{"formula": "CaTiC", "sg": "P4/nmm", "xc": "DFT (r2SCAN)", "remark": "the magnetic order is undecided", "maximum local magnetic moment [μB]": 0.08, "saturation magnetic polarisation Js [T]": 0.00}
{"formula": "CaLa2Se3", "sg": "P-3m1", "xc": "r²SCAN+rVV10", "11 component of the elastic stiffness tensor in Voigt notation [GPa]": 109, "12 component of the elastic stiffness tensor in Voigt notation [GPa]": 35.2, "13 component of the elastic stiffness tensor in Voigt notation [GPa]": 50.9, "33 component of the elastic stiffness tensor in Voigt notation [GPa]": 97.0, "44 component of the elastic stiffness tensor in Voigt notation [GPa]": 54.5, "14 component of the elastic stiffness tensor in Voigt notation [GPa]": 21.5}
{"formula": "cubic Si(111)/wurtzite-stannite Cu2MgSiSe4(010) interface", "xc": "r²SCAN+rVV10", "smallest cross-interface atomic separation [angstrom]": 2.26}
{"formula": "Fe2CoAl", "sg": "Pmmm", "xc": "DFT (r2SCAN)", "ρ × λ (worst axis) [×10⁻¹⁶ Ω m²]": 9.79, "transport spin polarisation [%]": 50}
{"formula": "tetragonal Sn(110)/cubic ScNiBi(110) interface", "xc": "r²SCAN+rVV10", "smallest cross-interface atomic separation [angstrom]": 2.53, "interface dipole barrier [eV]": 0.49}
{"formula": "HfZr3Pb2As2", "sg": "P-3m1", "case": "P-3m1 ordered phase, 0% dissimilar pairs", "xc": "DFT (PBEsol)", "electronic density of states near the Fermi level (within about 0.4 eV) [states/eV per atom]": 0.631, "total energy with respect to the P3m1-ordered phase [meV per atom]": 0.852}
{"formula": "AuHg2BSe4", "sg": "I-4", "xc": "DFT (r2SCAN)", "V/N [Å3/atom]": 24.0}
{"formula": "SrCaRhZn", "sg": "R3m", "xc": "r²SCAN+rVV10", "layer height h from lowest to highest nucleus [angstrom]": 3.72, "layer strain upon isolation from the bulk [%]": 0.8, "interlayer spacing in the crystal [angstrom]": 7.49, "d_min (interlayer, atom to atom) [angstrom]": 4.40}
{"formula": "CuC3NH4I", "sg": "P-1", "case": "Si dopant on a N site (Si_N)", "xc": "r²SCAN+rVV10 with HSE06 band edges", "zero-phonon line (ZPL) for hole capture at q = -1 [eV]": 1.19, "relaxation energy for hole capture in charge state -1 [eV]": 0.21, "luminescence peak if a centre of charge -1 captures a hole radiatively [eV]": 0.97}
{"formula": "Sr2YMn2FeO9", "sg": "P3", "xc": "r²SCAN+U", "modulus of rigidity [GPa]": 100, "elastic modulus (E) [GPa]": 253}
{"formula": "HfTaSi", "sg": "Pnma", "xc": "DFT (r2SCAN)", "V/N [Å3/atom]": 17.5}
{"formula": "Ti3Pb", "sg": "Cmcm", "xc": "hybrid DFT (HSE06)", "computed VBM–CBM gap [eV]": 0.00}
{"formula": "Zn(HSeO3)2·2H2O", "sg": "P21/c", "xc": "r²SCAN+rVV10", "minimum H–O interatomic distance [angstrom]": 0.98, "minimum Se–O interatomic distance [angstrom]": 1.68, "minimum Zn–O interatomic distance [angstrom]": 2.06}
{"formula": "MgSn6O12", "sg": "R-3", "xc": "DFT (r2SCAN)", "minimum plasma energy over polarizations [eV]": 2.32, "second-highest principal plasma energy divided by the highest": 1, "solar-weighted absorptance of a planar surface [%]": 68, "visible light transmittance of a film 10 nm thick [%]": 96, "plasmonic FOM (−Re ε/Im ε) at 633 nm": 0.00, "reflectance at 633 nm [%]": 4}
{"formula": "LuNiGe", "sg": "Pnma", "xc": "DFT (r2SCAN)", "⟨ε2^inter⟩ (800–2500 nm)": 19}
{"formula": "AlBAs2", "sg": "R3m", "case": "-3% [1-100] uniaxial strain, lateral dimensions fixed", "xc": "DFT (r2SCAN)", "E_strained − E_unstrained [meV per atom]": 9.499, "axial stress under uniaxial loading (tensile positive) [GPa]": -5.663}
{"formula": "CrFe6Al5", "sg": "Cmmm", "xc": "DFT (r2SCAN)", "free-carrier plasma frequency [eV]": 2.39, "root mean square (RMS) electron velocity on the Fermi surface [×10⁵ m/s]": 2.26, "electrical resistivity times electron MFP [×10⁻¹⁶ Ω m²]": 20.7, "lowest Drude plasma frequency [eV]": 1.19, "maximum plasma frequency [eV]": 3.13, "resistivity × MFP along the best axis [×10⁻¹⁶ Ω m²]": 13.0}
{"formula": "K3LiSi4", "sg": "Pnma", "case": "(0 1 0) surface, a half-occupied layer of Li termination above K, from the bulk band edges", "xc": "hybrid DFT (HSE06)", "surface ionisation energy [eV]": 3.09}
{"formula": "Mo2Pt9Cu", "sg": "P4/mmm", "xc": "DFT (r2SCAN)", "largest sphere-integrated spin magnetic moment [μB]": 0.82}
{"formula": "FeNi3S4", "sg": "P-43m", "case": "ε_biax = +1% in the (001) plane", "xc": "DFT (r2SCAN)", "electronic density of states near the Fermi level (within about 0.2 eV) [states/eV per atom]": 0.506, "spin polarisation in the vicinity of the Fermi level [%]": 52.66, "maximum atom-resolved spin moment [μB]": 1.968}
{"formula": "Y6C2TeS3", "sg": "C2/m", "xc": "DFT (r2SCAN)", "44 component of the elastic stiffness tensor in Voigt notation [GPa]": 80.3, "55 component of the elastic stiffness tensor in Voigt notation [GPa]": 54.6, "66 component of the elastic stiffness tensor in Voigt notation [GPa]": 56.4, "15 component of the elastic stiffness tensor in Voigt notation [GPa]": -1.9, "25 component of the elastic stiffness tensor in Voigt notation [GPa]": -5.3, "35 component of the elastic stiffness tensor in Voigt notation [GPa]": 2.4}
{"formula": "cesium bismuth bromide perovskite", "xc": "r²SCAN+rVV10 shifted to the HSE06 gap", "n∞": 2.07, "ion-clamped dielectric constant": 4.28, "refractive index at a wavelength of 589 nm": 2.20, "birefringence in the long-wavelength limit": 0.004, "optical anisotropy Δn (589 nm)": 0.010, "Abbe number Vd": 10}
{"formula": "La3YPd12", "sg": "P4/mmm", "xc": "DFT (r2SCAN)", "V/N [Å3/atom]": 18.2}
{"formula": "KNaTiO3", "sg": "C2/c", "xc": "DFT (r2SCAN)", "modulus of rigidity [GPa]": 30.5, "elastic modulus (E) [GPa]": 79.5, "negative ratio of transverse to axial strain": 0.30, "crystal density [g/cc]": 3.07, "bulk modulus under hydrostatic loading [GPa]": 63.3, "elastic anisotropy (universal index)": 2.5}